FeO4Sb (#65) by GW (G0W0 from r2SCAN) → computed bandgap energy 3.0 eV
AlAsGa3N3 (#6), +2.4% biaxial strain in the (001) plane by r2SCAN → frequency of the lowest Γ-point optical mode (negative values denote imaginary frequencies) 76.09 cm^-1